- La2Ni2Au [Cmmm]: SCAN density of states within about 0.4 eV of the Fermi level 0.747 states/eV per atom
- Ti2Cr [Cmcm], -2.4% [010] uniaxial strain: DFT-PBEsol lowest optical phonon at the zone centre (negative if imaginary) 101.0 cm⁻¹
- Mg3InN [Pm-3m]: DFT-r2SCAN formation energy -0.43 eV/atom
- Ag2Se [Cmcm]: DFT-r2SCAN field gradient Vzz (Se) -2.49 ×10²¹ V/m², field gradient's asymmetry (Se) 0.59
- WC-type CrC: DFT-r2SCAN states at the Fermi level per eV per atom of its element (Cr 3d) 0.48, states at the Fermi level per eV per atom of its element (C 2p) 0.10
- Li2Cu2TiS4 [I-42m]: HISS computed smallest direct gap 3.304 eV, hole mass (harmonic mean over directions) 0.801 m_e, shear modulus (Hill average) 20.94 GPa, Young's modulus (Hill average) 53.88 GPa, elastic constant C11 89.63 GPa, elastic constant C12 26.49 GPa
- LaRhAl11 [P-1]: r2SCAN+rVV10 density of states within about 0.4 eV of the Fermi level 0.382 states/eV per atom
- ScHfRuGa [P4mm]: DFT-r2SCAN electrons per atom (filled shells, Ga 4s) 1.2, band centre from the Fermi level (filled shells, Ga 4s) -7.02 eV, electrons per atom (filled shells, Ga 4p) 2.4, band centre from the Fermi level (filled shells, Ga 4p) -2.94 eV
- KSe2Br4 [P1]: r2SCAN+rVV10 formation energy -0.61 eV/atom
- Hf3GeB [Cmcm]: DFT-r2SCAN volume 17.5 Å³/atom
- MgIn2SiP4 [I-4]: ensemble Monte Carlo (on r2SCAN's valleys corrected by HSE06) (remark: still rising where the simulation ends) maximum drift velocity of electrons 1.08 10⁷ cm/s
- Mg2RhAl3 [R-3m]: HISS density of states within about 0.4 eV of the Fermi level 0.259 states/eV per atom, shear modulus (Hill average) 66.88 GPa, Young's modulus (Hill average) 164.4 GPa, elastic constant C11 173.5 GPa, elastic constant C12 54.77 GPa, elastic constant C13 55.97 GPa